Computed values

| Formula | Symmetry | System | Theory | Result |
|---|---|---|---|---|
| ordered Mg₀.₂₅Zn₀.₇₅O | Amm2 | +2.25% [001] uniaxial strain | GGA-PBE | longest center-to-vertex distance in the O coordination polyhedron 2.055 angstrom; ⟨ε⊥⟩ -0.621 % |
| NiO₄W | P2/c | -1% biaxial strain parallel to (100) | GGA-PBEsol | longest center-to-vertex distance in the O coordination polyhedron 2.092 angstrom; out-of-plane strain normal to (100) 1.132 % |